Simulation summary

Crystal	Symmetry	Theory	Result
O$_{4}$Y$_{2}$	C2/m	r2SCAN+rVV10	electron polaron level below the CBM 4.41 eV; self-trapping energy E$_{ST}$ for electrons 2.81 eV; electron self-trapping energy at a metal or metalloid site 0.00 eV
Zr7O11N2	P1	r2SCAN meta-GGA	electron polaron level below the CBM 1.25 eV; self-trapping energy E$_{ST}$ for electrons 0.46 eV; electron self-trapping energy at a metal or metalloid site 0.46 eV
triclinic MoO$_{4}$Zn	-	r2SCAN meta-GGA	electron polaron level below the CBM 1.68 eV; self-trapping energy E$_{ST}$ for electrons 0.68 eV